MgTa2S4 (Imm2) was studied in r2SCAN meta-GGA, where its first-neighbor distance r(Ta–S) equals 2.47 Å and its first-neighbor distance r(Mg–S) equals 2.56 Å. Within r2SCAN meta-GGA, LaCoGa2 (Cmcm) is found to have a first-neighbor distance r(Co–Ga) of 2.50 Å and a first-neighbor distance r(La–Co) of 2.63 Å.